First-principles data

We ran r2SCAN + spin-orbit coupling on free carriers (electrons) in K4BeAs2 (R-3m) and found that its Seebeck coefficient at 600 K (doping 1e+18 per cm³) is -427 μV/K, its Seebeck coefficient at 600 K (doping 1e+19 per cm³) is -234 μV/K and its Seebeck coefficient at 600 K (doping 1e+20 per cm³) is -83 μV/K. We ran r2SCAN on CaAu4P2 (R-3m) and found that its density of states within about 0.2 eV of the Fermi level is 0.158 states/eV per atom. We ran r2SCAN on half-Heusler ErAuSn (F-43m) and found that its electrons per atom (filled shells, Sn 5p) is 3.1 and its band centre from the valence band top (filled shells, Sn 5p) is -2.79 eV. We ran r2SCAN on Ag2V3SbS6 (Amm2) and found that its largest spin moment within a sphere is 0.53 μB. When Y2AlSi (Amm2) is calculated with r2SCAN, the states at the Fermi level is 0.33 per eV per atom. When the neutral point defect Au_Pd in Ba3Pd4Au4 (I-42m) (33-atom cell) is calculated with v2-sregTM (remark: doubtful: the average over energy may be far from the value at the Fermi level itself, and can even change the other way), the density of states within about 0.4 eV of the Fermi level is 0.225 states/eV per atom. We ran r2SCAN with HSE06 band edges on the point defect In_Ca in Ca3InP3 (Pnma) (site 4c at 0.27 0.25 0.29) and found that its unpaired electrons (charge +1) is 0.00, its unpaired electrons (charge 0) is 1 and its unpaired electrons (charge -1) is 0.00. We ran HSE06 on Rb2Ag2ZrSe4 (C222) and found that its theoretical smallest direct gap is 3.020 eV and its median energy of the optical transitions is 6.193 eV. When BaBi3Fe3TiO12 (R3) (at 300 K) is calculated with r2SCAN+U, the lattice thermal conductivity is 1.9 W/(m K), the isotopically pure lattice thermal conductivity is 1.9 W/(m K), the lattice thermal conductivity in 100 nm grains is 1.5 W/(m K), the lattice thermal diffusivity is 0.71 mm²/s, the isochoric heat capacity is 2.66 MJ/(m³ K) and the heat capacity weighted anharmonic linewidth percent of frequency is 4.8. We ran r2SCAN on Sc3ZrBi2 (P-4m2) and found that its volume is 24.5 Å³/atom. When cubic cesium silver antimony bromide is calculated with r2SCAN + spin-orbit coupling, the valence spin splitting is 0.00 meV, the valence spin splitting coefficient α is 0.00 eV Å, the conduction spin splitting is 0.00 meV and the conduction spin splitting coefficient α is 0.00 eV Å. When p-type carriers in Ba3SrSi2 (Pmc21) is calculated with HSE06 + spin-orbit coupling, the Seebeck coefficient at 300 K (doping 1e+18 per cm³) is 478 μV/K, the Seebeck coefficient at 300 K (doping 1e+19 per cm³) is 283 μV/K, the Seebeck coefficient at 300 K (doping 1e+20 per cm³) is 120 μV/K and the Seebeck coefficient at 300 K (doping 1e+21 per cm³) is 64 μV/K. We ran r2SCAN+rVV10 on AuGeF6 (P-1) and found that its elastic constant (C11) is 91.1 GPa, its elastic constant (C12) is 14.6 GPa, its elastic constant (C13) is 36.7 GPa, its elastic constant (C22) is 47.0 GPa, its elastic constant (C23) is 23.8 GPa and its elastic constant (C33) is 61.9 GPa. When the (104) facet of Fe3Ni2Cu3 (P4/mmm) is calculated with r2SCAN, the work function is 4.86 eV. We ran r2SCAN on PdCuAuGa (Pmmm) and found that its quadrupole coupling size (Cu) is 17.2 MHz, its highest NQR line (Cu) is 8.64 MHz, its field gradient Vzz (Ga) is 1.63 ×10²¹ V/m², its field gradient's asymmetry (Ga) is 0.32, its quadrupole coupling size (Ga) is 6.73 MHz and its highest NQR line (Ga) is 3.42 MHz. We ran HSE06 on the point defect Li_i in R-niobia and found that its transition level above valence band (+1/0) is 3.79 eV and its transition level below conduction band (+1/0) is 0.02 eV.